Simulation summary

- GaCdSbS (R3m, #160), In dopant on a Cd site (InCd): r2SCAN+rVV10 with HSE06 band edges (remark: further charges may be stable) ε(+/-) − Ev 0.89 eV, Ec − ε(+/-) 0.02 eV
- rutile TiO2, F dopant on an O site adjacent to a Ti monovacancy (FO–VTi): r2SCAN (remark: sensitive to the host's soft mode; the host may rearrange around F_O–v_Ti(+1); F_O–v_Ti can rearrange into a lower defect) ε(+/3-) − Ev 0.31 eV
- La3ONS2 (C2/m), C on O's site: r2SCAN with HSE06 band edges (remark: further charges may be stable) ε(4+/2+) − Ev 1.70 eV, Ec − ε(4+/2+) 1.22 eV, ε(2+/+) − Ev 2.20 eV, Ec − ε(2+/+) 0.73 eV, ε(+/-) − Ev 2.30 eV, Ec − ε(+/-) 0.63 eV
- VK3O3S (P21/m, #11), N dopant on an O site (N_O), site 2e at 0.69 0.25 0.52: DD-RSH-CAM acceptor ionization energy (0/-) 3.00 eV, Ec − ε(0/-) 3.42 eV
- beta-Si3N4, Mg dopant on a Si site adjacent to a Si antisite on the N site (MgSi–SiN): HSE06 ε(-/2-) − Ev 3.96 eV, Ec − ε(-/2-) 1.82 eV, ε(2-/3-) − Ev 4.25 eV, Ec − ε(2-/3-) 1.53 eV
- hexagonal La2O3 (P-3m1, #164), oxygen divacancy (VO–VO): PBE0 (remark: v_O–v_O(+4) may not be converged) ε(4+/3+) − Ev 3.52 eV
- molybdenite (MoS2) (P63/mmc, #194), Re dopant on a Mo site adjacent to a H interstitial (Re_Mo–H_i): r2SCAN ε(2+/0) − Ev 0.10 eV
- Sn3GeO8 (Immm, #71), H interstitial (H_i): r2SCAN with HSE06 band edges ε(+/0) − Ev 2.85 eV, donor ionization energy (+/0) 0.02 eV
- orthorhombic inverse perovskite Ca3SiO (Pnma, #62), O monovacancy (VO): HSE06 (remark: further charges may be stable) ε(+/0) − Ev 0.05 eV, donor ionization energy (+/0) 0.56 eV
- ZrHfO4 (Pc, #7), Al dopant on a Hf site adjacent to a La dopant on a Hf site (AlHf–LaHf), an ordered alloy: HSE06 (remark: the host may rearrange around Al_Hf–La_Hf(+2); the host may rearrange around Al_Hf–La_Hf(+1)) ε(2+/+) − Ev 0.41 eV, Ec − ε(2+/+) 5.17 eV
- BN (F-43m, #216), O dopant on a N site adjacent to a S dopant on a N site (ON–SN): r2SCAN ε(2+/0) − Ev 3.76 eV
- MgAl2S4 (R-3m), S vacancy, site 6c at 0 0 0.3: r2SCAN+rVV10 with HSE06 band edges (remark: further charges may be stable) ε(2+/0) − Ev 1.34 eV, Ec − ε(2+/0) 1.64 eV
- BaLa2O4 (Pnma), Zr on La's site, site 4c at 0.07 0.25 0.89: HSE06 ε(+/0) − Ev 4.53 eV, donor ionization energy (+/0) 0.01 eV
- CuLa3SiS7 (P63, #173), Cu monovacancy (VCu): DD-RSH-CAM (remark: further charges may be stable) ε(+/0) − Ev 0.22 eV, donor ionization energy (+/0) 2.84 eV, acceptor ionization energy (0/-) 1.16 eV, Ec − ε(0/-) 1.89 eV
- InAl7N8 (Cm), N on Al's site, site 4b at 0.34 0.25 0.18: HSE06 (remark: further charges may be stable) ε(-/2-) − Ev 3.96 eV, Ec − ε(-/2-) 0.59 eV
- wurtz-kesterite SnCdAg2S4, In dopant on a Cd site (InCd): HSE06 ε(+/0) − Ev 1.56 eV, donor ionization energy (+/0) 0.02 eV
- Zr7Sr2O16 (R-3, #148), Sr self-interstitial (Sr_i): HSE06 ε(2+/+) − Ev 4.49 eV, Ec − ε(2+/+) 1.18 eV
- AcCl3 (P63/m), interstitial Ac: HSE06 (remark: further charges may be stable) ε(3+/+) − Ev 5.16 eV, Ec − ε(3+/+) 1.21 eV, ε(+/0) − Ev 5.93 eV, donor ionization energy (+/0) 0.44 eV, acceptor ionization energy (0/-) 6.27 eV, Ec − ε(0/-) 0.10 eV
- RbCs2Ge2Br7 (C2/m, #12), Br self-interstitial (Br_i): r2SCAN+rVV10 with HSE06 band edges (remark: further charges may be stable) acceptor ionization energy (0/-) 0.21 eV, Ec − ε(0/-) 1.56 eV
- Cu2AgPS4 (I-42m, #121), Mg dopant on a Cu site (MgCu): DD-RSH-CAM ε(+/-) − Ev 2.33 eV, Ec − ε(+/-) 0.61 eV
- triclinic W2La2O9, F dopant on an O site (FO), site 2i at 0.23 0.82 0.09: r2SCAN with HSE06 band edges (remark: further charges may be stable) ε(+/0) − Ev 3.57 eV, donor ionization energy (+/0) 0.91 eV
- Bi12SnO20 (I23), Cl on O's site, site 8c at 0.19 0.19 0.19: r2SCAN with HSE06 band edges ε(+/-) − Ev 3.06 eV
- Sc2Te3 (Fddd), interstitial Li: HSE06 ε(+/0) − Ev 0.61 eV, donor ionization energy (+/0) 0.00 eV
- γ-orthorhombic B, Li interstitial (Li_i): DD-RSH-CAM ε(+/0) − Ev 2.07 eV, donor ionization energy (+/0) 0.04 eV
- SnPt2Ti2Si (Pm, #6), In dopant on a Si site (InSi), site 1b at 0.62 0.5 0.37: r2SCAN with HSE06 band edges acceptor ionization energy (0/-) 0.03 eV, Ec − ε(0/-) 1.41 eV
- Ti3HfO8 (P-1, #2), Hf antisite on the Ti site (HfTi), site 2i at 0.22 0.28 0.72: HSE06 ε(2+/0) − Ev 0.39 eV, Ec − ε(2+/0) 3.67 eV
- LaTa3O9 (Pnma), interstitial Ta: HSE06 ε(5+/3+) − Ev 2.83 eV, Ec − ε(5+/3+) 1.47 eV
- Zr3N4 (Pnma, #62), N self-interstitial (N_i): r2SCAN with HSE06 band edges (remark: further charges may be stable) ε(-/3-) − Ev 1.78 eV, Ec − ε(-/3-) 0.20 eV
- HfO2 (Pca21), Y on Hf's site next to a vacancy of O: PBE0 ε(2+/+) − Ev 0.73 eV, ε(+/0) − Ev 4.26 eV, acceptor ionization energy (0/-) 4.81 eV, ε(-/3-) − Ev 5.88 eV
- H-type La2Si2O7, As dopant on a Si site (AsSi), site 2i at 0.16 0.81 0.09: HSE06 ε(+/-) − Ev 3.83 eV, Ec − ε(+/-) 3.05 eV, ε(-/3-) − Ev 5.24 eV, Ec − ε(-/3-) 1.64 eV
- C16H6O8Pb2 (C2/m), C vacancy, site 4i at 0.2 0 0.66: DD-RSH-CAM (remark: further charges may be stable) ε(+/0) − Ev 0.72 eV, donor ionization energy (+/0) 3.44 eV, acceptor ionization energy (0/-) 3.59 eV, Ec − ε(0/-) 0.57 eV, ε(-/2-) − Ev 3.98 eV, Ec − ε(-/2-) 0.18 eV
- InMg2AgSe4 (I-42m, #121), Mg antisite on the Ag site (MgAg): r2SCAN+rVV10 with HSE06 band edges ε(+/0) − Ev 2.18 eV, donor ionization energy (+/0) 0.04 eV